First-principles data

[DFT-HSE06] ZnMgLi2Na2Te4 (Cm): cell volume V = 546.6 Å³, number of atoms in the cell = 20
[DFT-r2SCAN] Pd2TbGe2 (I4/mmm): cell volume V (10 atoms) = 182.1 Å³
[DFT-r2SCAN] VHfB4 (P6/mmm): cell volume V = 52.86 Å³, number of atoms in the cell = 6, volume per atom = 8.810 Å³
[r²SCAN+rVV10] Ca2Ge2Sb (P4/mbm): cell volume V (Z = 2) = 245.7 Å³, volume per atom = 24.57 Å³
[DFT (LDA)] NaCl-type CdTe (remark: doubtful): cell volume V (8 atoms) = 210.4 Å³
[r²SCAN+rVV10] PbLiF3 (Pnma): cell volume V = 236.6 Å³, number of atoms in the cell = 20, volume per atom = 11.83 Å³
[DFT-PBEsol] HfSrB2C2 (P-3m1): cell volume V = 61.06 Å³, number of atoms in the cell = 6, volume per atom = 10.18 Å³
[PET-OMAD-S (machine-learned potential)] ZnCd2BeSe4 (R3m): cell volume V (hexagonal axes, Z = 3) = 569.9 Å³
[DFT-r2SCAN] Ni2SrO6 (P-31m): cell volume V (Z = 1) = 110.1 Å³, volume per atom = 12.23 Å³
[DFT-r2SCAN] LaCu3Zn2 (P6/mmm): cell volume V (Z = 1) = 98.88 Å³, volume per atom = 16.48 Å³
[DFT-r2SCAN] AlCu2BS4 (I-4): cell volume V (16 atoms) = 258.4 Å³
[DFT-HSE06] In4SnSb2Se (I-42m): cell volume V = 544.0 Å³, number of formula units Z = 2
[DFT-r2SCAN] YVN2 (R-3m): cell volume V (hexagonal axes) = 133.7 Å³, number of formula units Z = 3
[DFT-r2SCAN] Sc2Ge2O7 (P41212): cell volume V = 508.2 Å³, number of formula units Z = 4
[PET-OMat-S (machine-learned potential)] Ni8Pt (I4/mmm): cell volume V (18 atoms) = 204.9 Å³
[PET-MAD-S 1.6 (machine-learned potential)] Sc5In3N8 (R-3m): cell volume V (hexagonal axes, 48 atoms) = 563.9 Å³
[DFT-HSE06] Ir3Cu (Cmmm): cell volume V = 109.0 Å³, number of atoms in the cell = 8
[DFT-r2SCAN] Ga3InO6 (P21/c): cell volume V = 456.0 Å³, number of atoms in the cell = 40
[r²SCAN+rVV10] BaSi2O5 (Pnma): cell volume V = 474.9 Å³, number of atoms in the cell = 32, volume per atom = 14.84 Å³
[DFT-r2SCAN] HfK2TeO6 (Fm-3m): cell volume V = 513.5 Å³, number of formula units Z = 4
[DFT-PBE] Y3GaO6 (R3): cell volume V (hexagonal axes, 30 atoms) = 402.9 Å³
[DFT-r2SCAN] AuTa (P4/nmm): cell volume V = 70.22 Å³, number of formula units Z = 2, volume per atom = 17.56 Å³
[DFT (LDA)] Pb2HfCaO6 (F-43m): cell volume V (Z = 4) = 561.0 Å³
[GFN1-xTB (tight binding)] SnGe (R3m): cell volume V (hexagonal axes) = 861.8 Å³, number of formula units Z = 15
[HSE06+D3] Pb3BiP3O12 (Cc): cell volume V = 1104 Å³, number of atoms in the cell = 76
[DFT-PBEsol] CaGeTe2 (Fd-3m): cell volume V (Z = 16) = 1841 Å³
[DFT-r2SCAN] EuAl2Ge2 (P-3m1): cell volume V = 110.6 Å³, number of formula units Z = 1
[PBE+U] Pb12CuNi2Gd3 (P-62m): cell volume V (18 atoms) = 491.2 Å³
[DFT-PBEsol] rock-salt RbH (Fm-3m): cell volume V = 206.1 Å³, number of formula units Z = 4, volume per atom = 25.76 Å³
[SevenNet-0 (machine-learned potential)] Ni2Cr (Fmmm) (remark: doubtful: it relaxed to a cell whose proportions differ from the given one's by over 8%): cell volume V (Z = 4) = 130.0 Å³
[DFT-PBEsol] KRbN6 (I422): cell volume V (16 atoms) = 277.1 Å³
[LAK] Be4Na2SiP2 (I4/mmm): cell volume V = 260.3 Å³, number of formula units Z = 2, volume per atom = 14.46 Å³